| crystal | space group | method | result |
|---|---|---|---|
| cubic zinc selenide | Fm-3m, cubic | DFT (r2SCAN) | unit cell volume 150.3 Å³; number of atoms in the cell 8; volume per atom 18.78 Å³ |
| tetragonal Ti3Ga2Al | P4/mmm, tetragonal | DFT (r2SCAN) | unit cell volume (6 atoms) 93.90 Å³ |
| Rh | Fm-3m | SCAN | unit cell volume (4 atoms) 54.23 Å³; volume per atom 13.56 Å³ |
| PbSnBr6 | P312 | DFT (LDA) | unit cell volume (Z = 1) 263.6 Å³; volume per atom 32.95 Å³ |
| monoclinic Bi3FeO7 | P2_1, monoclinic | r²SCAN+U | unit cell volume 306.7 Å³; number of atoms in the cell 22 |
| tetragonal YB2C | P4_2/mbc, tetragonal | DFT (r2SCAN) | unit cell volume (Z = 8) 345.0 Å³; volume per atom 10.78 Å³ |
| tetragonal Co19NiAl15 | I4, tetragonal | DFT (r2SCAN) | unit cell volume 800.1 Å³; number of atoms in the cell 70 |
| rhombohedral Ti3Si4C7 | R3m, rhombohedral | BEEF-vdW | unit cell volume (hexagonal axes) 488.5 Å³; number of formula units Z 3 |